r²SCAN predicts that La3SnO6 (Cmc21) has a Sn 5p PDOS per atom integrated over occupied states of 1.1, an occupied Sn 5p band center relative to the Fermi level of -5.41 eV, an O 2p PDOS per atom integrated over occupied states of 4.8 and an occupied O 2p band center relative to the Fermi level of -4.23 eV.

r2SCAN+U gives BiFe2PaO8 (I-4m2) a Bi 6s PDOS per atom integrated over occupied states of 1.2, an occupied Bi 6s band center relative to the Fermi level of -9.34 eV, a Bi 6p PDOS per atom integrated over occupied states of 1.1, an occupied Bi 6p band center relative to the Fermi level of -4.70 eV, a Fe 3d PDOS per atom integrated over occupied states of 5.7 and an occupied Fe 3d band center relative to the Fermi level of -5.42 eV.

r²SCAN predicts that AgIrAsO6 (P-31c) has an As 4p PDOS per atom integrated over occupied states of 1.1, an occupied As 4p band center relative to the Fermi level of -6.57 eV, an O 2p PDOS per atom integrated over occupied states of 4.8 and an occupied O 2p band center relative to the Fermi level of -4.09 eV.

r²SCAN predicts that Ba4ZnSi3 (Pmm2) has a Ba 5p PDOS per atom integrated over occupied states of 6.0, an occupied Ba 5p band center relative to the Fermi level of -14.08 eV, a Zn 3d PDOS per atom integrated over occupied states of 10, an occupied Zn 3d band center relative to the Fermi level of -7.18 eV, a Si 3p PDOS per atom integrated over occupied states of 3.8 and an occupied Si 3p band center relative to the Fermi level of -1.90 eV.

r2SCAN+rVV10 gives AcSbOSe2 (P4/nmm) a Sb 5p PDOS per atom integrated over occupied states of 2.2, a band center ε_5p − E_VBM of occupied Sb states of -3.55 eV, an O 2p PDOS per atom integrated over occupied states of 4.6, a band center ε_2p − E_VBM of occupied O states of -2.56 eV, a Se 4p PDOS per atom integrated over occupied states of 4.5 and a band center ε_4p − E_VBM of occupied Se states of -2.36 eV.

r²SCAN predicts that Fe2Pd8Pt (C2/m) has a Fe 3d PDOS per atom integrated over occupied states of 6.3, an occupied Fe 3d band center relative to the Fermi level of -3.98 eV, a Pd 4d PDOS per atom integrated over occupied states of 9.3, an occupied Pd 4d band center relative to the Fermi level of -2.85 eV, a Pt 5d PDOS per atom integrated over occupied states of 9.0 and an occupied Pt 5d band center relative to the Fermi level of -2.77 eV.

r2SCAN+rVV10 gives RbKWS4 (P21/m) a Rb 4p PDOS per atom integrated over occupied states of 6.0, a band center ε_4p − E_VBM of occupied Rb states of -9.95 eV, a K 3p PDOS per atom integrated over occupied states of 6.0, a band center ε_3p − E_VBM of occupied K states of -12.78 eV, a W 5d PDOS per atom integrated over occupied states of 4.6 and a S 3p PDOS per atom integrated over occupied states of 4.7.

r²SCAN predicts that CaAuSi (P63/mmc) has an Au 5d PDOS per atom integrated over occupied states of 9.6, an occupied Au 5d band center relative to the Fermi level of -5.22 eV, a Si 3p PDOS per atom integrated over occupied states of 3.6 and an occupied Si 3p band center relative to the Fermi level of -2.44 eV.

r2SCAN+rVV10 gives C4H7NO5 (P212121) a N 2p PDOS per atom integrated over occupied states of 4.1 and a band center ε_2p − E_VBM of occupied N states of -5.37 eV.

r2SCAN+rVV10 predicts that C9H6N12S4Zn4 (R3m) has a H 1s PDOS per atom integrated over occupied states of 0.7, a band center ε_1s − E_VBM of occupied H states of -7.54 eV, a S 3p PDOS per atom integrated over occupied states of 4.6 and a band center ε_3p − E_VBM of occupied S states of -1.85 eV.

r²SCAN predicts that PtSn5 (I4/mcm) has a Pt 5d PDOS per atom integrated over occupied states of 9.0, an occupied Pt 5d band center relative to the Fermi level of -3.82 eV, a Sn 5s PDOS per atom integrated over occupied states of 1.6, an occupied Sn 5s band center relative to the Fermi level of -6.82 eV, a Sn 5p PDOS per atom integrated over occupied states of 2.4 and an occupied Sn 5p band center relative to the Fermi level of -3.48 eV.

r²SCAN predicts that Ag2CrO4 (Fddd) has an Ag 4d PDOS per atom integrated over occupied states of 9.8, a band center ε_4d − E_VBM of occupied Ag states of -2.23 eV, a Cr 3d PDOS per atom integrated over occupied states of 3.9, a band center ε_3d − E_VBM of occupied Cr states of -5.00 eV, an O 2p PDOS per atom integrated over occupied states of 4.8 and a band center ε_2p − E_VBM of occupied O states of -3.92 eV.